Task: estimate the r²SCAN+rVV10 result for the orthorhombic ZrPtGe(001)/cubic Ge(111) interface.
Answer: shortest distance across 2.45 Å and interface dipole -0.02 eV

Q: What does MACE-MPA-0 (machine-learned potential) give for BaSi2 (P6/mmm) (-1% uniaxial strain along [11-20])?
A: The lowest optical phonon at the zone centre (negative if imaginary) is -100.2 cm⁻¹.

Q: What does DFT-r2SCAN give for Ba3Ga2HfO8 (P-3m1, #164)?
A: The volume is 15.6 Å³/atom.

Task: estimate the r²SCAN+rVV10 result for RaGe2Te5 (Fd-3m).
Answer: density 5.42 g/cm³, energy above competing phases 66 meV/atom and cohesive energy 3.27 eV/atom

Task: estimate the DFT-HSE06 result for the scandium–titanium complex (Sc_Hf–Ti_Hf) in ferroelectric orthorhombic hafnium oxide.
Answer: metastable transition level above valence band (-4/-5) 6.07 eV and metastable transition level below conduction band (-4/-5) 0.02 eV

Task: estimate the DFT-r2SCAN result for NiPdCuSn (I-4m2).
Answer: absorption of a small sphere in water (400 to 700 nm) 20 μm²/μm³ and absorption of a small sphere in water (700 to 1350 nm) 6.4 μm²/μm³

In experiments on Y4MnS7 (monoclinic, Y5S7 type, C2/m), the density is 3.89 g/cm³ (directly measured density).
Q: What does DFT-r2SCAN give for Y4MnS7 (Cm)?
A: The energy above hull is 34 meV/atom, the cohesive energy is 5.53 eV/atom and the density is 3.99 g/cm³.

Task: estimate the r²SCAN shifted to the HSE06 gap result for Cu5Zn4Te3O18 (C2/c).
Answer: refractive index at long wavelengths 2.06, electronic permittivity 4.23, refractive index at 589 nm 2.15, birefringence at long wavelengths 0.072, birefringence at 589 nm 0.081 and Abbe number 11

Task: estimate the r²SCAN+rVV10 result for Tl2CdTe2 (P2_1/c, #14) (remark: with spin-orbit coupling).
Answer: energy above competing phases 34 meV/atom

Q: What does r²SCAN+rVV10 shifted to the HSE06 gap give for C14H17N3O5 (P-1, #2)?
A: The onset of direct absorption at 1 per μm is 3.93 eV, the calculated onset above band gap is 0.08 eV, the onset of direct absorption at 10 per μm is 4.29 eV, the direct absorption at 589 nm is 0.00 per μm and the efficiency of an ideal solar cell 0.5 μm thick by direct absorption is 0.1 %.

Q: What does DFT-r2SCAN give for TiVSb (Pnma)?
A: The shear modulus is 59 GPa and the Young's modulus is 149 GPa.

Task: estimate the DFT-r2SCAN result for Hf9Ni11 (I4/m, #87).
Answer: volume 15.4 Å³/atom

Task: estimate the DFT-r2SCAN result for Zr10Al6O (P-31m, #162).
Answer: shear modulus 48.9 GPa, Young's modulus 127 GPa, Poisson ratio 0.30, density 5.49 g/cm³, hydrostatic bulk modulus 102 GPa and universal anisotropy index 0.84

Task: estimate the DFT-r2SCAN result for Sr2AuN (R3m, #160).
Answer: hole mass (in the ab plane) 8.0 m_e and hole mass (along c) 9.3 m_e

Q: What does r²SCAN+rVV10 give for Cs3Ce2DyS6 (C2/m, #12)?
A: The site moments without the 4f moments of Dy (Ce) is 0.99 μB.

Task: estimate the r²SCAN+U+rVV10 result for Fr3CoO3 (P2_1/m, #11).
Answer: energy above hull 0.0 meV/atom, density 7.02 g/cm³ and formation energy with spin-orbit coupling -1.357 eV/atom